Simulation summary

crystal, symmetry, system, functional, remark, result
rhombohedral AgCuF6 (10-10), "R-3, No. 148", 4.5 Å thick, vdW-DF-C09, -, surface electron affinity χ 8.20 eV
monoclinic Mg2TaN3 (110), "C2/c, No. 15", 14.9 Å thick, DFT (r2SCAN), -, surface electron affinity χ 2.15 eV
RhF3, R-3c, "(01-12) surface, ending in half a plane of F over F and Rh, from the bulk band edges", hybrid DFT (HSE06), -, surface electron affinity χ 6.49 eV
HfSn4SSe9, Cm, "sheet, 1 layer", rev-vdW-DF2, doubtful, surface electron affinity χ 5.64 eV
orthorhombic YNbN2O (010), "Pmc21, No. 26", 6.2 Å thick, HISS, -, surface electron affinity χ 3.40 eV
tetragonal Ru2Ge3 (001), -, "outermost layer 2 Ge, subsurface Ru, from the bulk band edges", hybrid DFT (HSE06), -, surface electron affinity χ 3.46 eV
tetragonal PtSe (101), "P42/mmc, No. 131", "outermost layer Se, subsurface 2 Pt, from the bulk band edges", hybrid DFT (HSE06), -, surface electron affinity χ 5.09 eV
NaCl-type CsF (110), -, "outermost layer a half-occupied layer of CsF, subsurface CsF, from the bulk band edges", DFT (r2SCAN), -, surface electron affinity χ -0.35 eV
Mg8SiSn3, -, "film, in (111) orientation,, film thickness ~12 Å", hybrid DFT (HSE06), -, electron affinity χ 2.85 eV
CdAs2, I4122, "(110) surface, ending in half a plane of Cd over 2 As, from the bulk band edges", hybrid DFT (HSE06), -, surface electron affinity χ 3.49 eV
YAlO3, Cmcm, "(100) surface, ending in 2 O over Y, from the bulk band edges", DFT (r2SCAN), -, surface electron affinity χ 1.13 eV
trigonal In2GaPSb2 (11-20), "P3m1, No. 156", 8.7 Å thick, DFT (r2SCAN), -, surface electron affinity χ 3.86 eV